monoclinic CSi7 (Pm, No. 6) by DFT-PBE → unit cell volume 140.8 Å³, number of formula units Z 1
tetragonal AlGaPbSe4 (P4/nbm, No. 125) by B3LYP → unit cell volume (Z = 2) 400.2 Å³